DFT-r2SCAN run on CaAgIn (space group Pnma) finished: permittivity at 633 nm (ε1) = -7.9, permittivity at 633 nm (ε2) = 22
DFT-r2SCAN run on monoclinic Ti2Ta3W2 (space group C2/m) finished: permittivity at 633 nm (ε1) = -2.5, permittivity at 633 nm (ε2) = 19
DFT-r2SCAN run on monoclinic La8RhAg2 (space group C2/m) finished: permittivity at 633 nm (ε1) = -11, permittivity at 633 nm (ε2) = 19
DFT-r2SCAN run on Ni2Rh2GeSi (space group P4mm) finished: permittivity at 633 nm (ε1) = 4.2, permittivity at 633 nm (ε2) = 19
DFT-r2SCAN run on orthorhombic Y2Si3 (space group Imm2) finished: permittivity at 633 nm (ε1) = 4.5, permittivity at 633 nm (ε2) = 19
DFT-r2SCAN run on tetragonal Cu5Zn4Al (space group P4/mmm) finished: permittivity at 633 nm (ε1) = -6.8, permittivity at 633 nm (ε2) = 4.9
DFT-r2SCAN run on Mg4Ga2Al5 (space group P2/m) finished: permittivity at 633 nm (ε1) = -33, permittivity at 633 nm (ε2) = 23
DFT-r2SCAN run on cubic NiV2S4 (space group Fd-3m) finished: permittivity at 633 nm (ε1) = 7.0, permittivity at 633 nm (ε2) = 8.8
DFT-r2SCAN run on rhombohedral La2Rh7 (space group R-3m) finished: permittivity at 633 nm (ε1) = -11, permittivity at 633 nm (ε2) = 28
DFT-r2SCAN run on orthorhombic Nb3ZnC (space group Cmcm) finished: permittivity at 633 nm (ε1) = 4.7, permittivity at 633 nm (ε2) = 23
DFT-r2SCAN run on orthorhombic MgPt2Si (space group Cmcm) finished: permittivity at 633 nm (ε1) = -1.9, permittivity at 633 nm (ε2) = 15
DFT-r2SCAN run on rhombohedral Ti3Ni4Zn (space group R-3m) finished: permittivity at 633 nm (ε1) = 7.6, permittivity at 633 nm (ε2) = 13
DFT-r2SCAN run on ZrTaRh2 (space group Amm2) finished: permittivity at 633 nm (ε1) = 6.8, permittivity at 633 nm (ε2) = 23
DFT-r2SCAN run on YZrB4 (space group Immm) finished: permittivity at 633 nm (ε1) = 9.4, permittivity at 633 nm (ε2) = 12
DFT-r2SCAN run on La8NiAl2 (space group C2/m) finished: permittivity at 633 nm (ε1) = -6.6, permittivity at 633 nm (ε2) = 27
DFT-r2SCAN run on tetragonal La3Ag2Al (space group P4/mmm) finished: permittivity at 633 nm (ε1) = -6.3, permittivity at 633 nm (ε2) = 17